Computed values

pyrite-type PtSb2 in Pa-3 was studied in hybrid DFT (HSE06), where its unit-cell volume (Z = 4) equals 270.1 Å³.